WC predicts that In3Al2P5 (R-3m, #166) has a cell volume V (hexagonal axes) of 568.7 Å³, a number of formula units Z of 3 and a volume per atom of 18.96 Å³.

DFT (PBEsol) predicts that Be2Cd3Se3Te2 (R3m, #160) has a unit cell volume (hexagonal axes) of 770.2 Å³ and a number of atoms in the cell of 30.

SevenNet-l3i5 (machine-learned potential) predicts that RbLiCuAs (P2_1/m, #11) has a conventional cell volume (8 atoms) of 210.0 Å³.

DFT (PBEsol) gives KGaGeO4 (I-4, #82) a unit cell volume of 223.0 Å³, a number of atoms in the cell of 14 and a volume per atom of 15.93 Å³.